Simulation summary

HgPbSTe (R3m) / LDA / unit cell volume (hexagonal axes) 390.0 Å³ / number of formula units Z 3 / volume per atom 32.50 Å³
LaZrPd2 (P4/mmm) / PET-OMat-S (machine-learned potential) / unit cell volume 86.99 Å³ / number of atoms in the cell 4
wurtzite InAs / PBEsol / volume of the unit cell (4 atoms) 113.1 Å³
ThIn2 (P6/mmm) / r2SCAN / unit-cell volume (Z = 1) 80.64 Å³
Cd6Se4TeS (C222) / Stillinger-Weber (force field) / volume of the conventional unit cell (24 atoms) 676.1 Å³ / volume per atom 28.17 Å³
NbCO4 (Cmmm) / r²SCAN+D4 / unit cell volume 365.5 Å³ / number of formula units Z 4
TiPt3Cu2 (P2/m) / PET-OMAD-S (machine-learned potential) / conventional cell volume 82.43 Å³ / number of formula units Z 1
SrCaAu2Zn (Imm2) / PET-MAD-S 1.6 (machine-learned potential) / unit cell volume 245.4 Å³ / number of atoms in the cell 10
MnO (C2/c) / r2SCAN / cell volume (Z = 12) 297.6 Å³
Ba3NiRu2Ir3Sb4As2 (C2) / PBEsol / cell volume (Z = 2) 685.2 Å³
Ga2GeSe (I-42d) / r²SCANh / cell volume 377.6 Å³ / number of formula units Z 4 / volume per atom 23.60 Å³
Cu4Zn5 (I4/mmm) / r2SCAN / volume of the unit cell (18 atoms) 228.3 Å³ / volume per atom 12.68 Å³
NbMn (Pm-3m) / PBEsol / volume of the conventional unit cell 27.74 Å³ / number of formula units Z 1
Cu3Au2Sn (C2) / PBEsol / cell volume 180.3 Å³ / number of formula units Z 2 / volume per atom 15.03 Å³
MgZn3O4 (I-42m) / PBE / unit cell volume 197.3 Å³ / number of atoms in the cell 16
GdPd2Pt2 (Cmmm) / r2SCAN / volume of the conventional unit cell 340.0 Å³ / number of formula units Z 4 / volume per atom 17.00 Å³
KSCN (Pbcm) / r2SCAN / cell volume V 335.4 Å³ / number of atoms in the cell 16 / volume per atom 20.96 Å³
SiGe (R-3m) / GFN1-xTB (tight binding) / volume of the unit cell (hexagonal axes) 276.4 Å³ / number of formula units Z 6
MgSc3Ru2 (P4/mmm) / r2SCAN / unit cell volume (Z = 1) 113.5 Å³
Ti5WIn2 (I4/mmm) / rev-vdW-DF2 / volume of the unit cell (16 atoms) 280.1 Å³
Rb2PbSeSO6 (R-3m) / SevenNet-0 (machine-learned potential) / unit cell volume (hexagonal axes, Z = 6) 1265 Å³
HfZr2WC4 (P63/mmc) / r2SCAN / unit-cell volume (16 atoms) 193.0 Å³
ZrNbP (I4/mmm) / TM / unit cell volume 204.1 Å³ / number of atoms in the cell 12
cubic KMnF3 / PBE / conventional cell volume (5 atoms) 76.90 Å³
CsFePaN3 (P21/m) / r2SCAN / cell volume 246.4 Å³ / number of atoms in the cell 12 / volume per atom 20.53 Å³
Ti2AlCu (P4/mmm) / MACE-MPA-0 (machine-learned potential) / volume of the conventional unit cell 60.51 Å³ / number of atoms in the cell 4
LaZn2Ga3 (P6/mmm) / r2SCAN / conventional cell volume 113.4 Å³ / number of formula units Z 1
CuPSe (Pmn21) / HISS / cell volume V 106.9 Å³ / number of formula units Z 2
WCrO6 (Pm) / PBE+D3(BJ) / cell volume V (Z = 1) 119.3 Å³
Mg8CdMo15O32 (Cm) / r²SCAN+U / unit cell volume 1357 Å³ / number of formula units Z 2
BaSrAsBr (R3m) / PET-OMAD-S (machine-learned potential) / volume of the conventional unit cell (hexagonal axes, 12 atoms) 418.9 Å³ / volume per atom 34.91 Å³
AlW(PO4)3 (R-3) / r2SCAN / unit cell volume (hexagonal axes, Z = 6) 1320 Å³ / volume per atom 12.94 Å³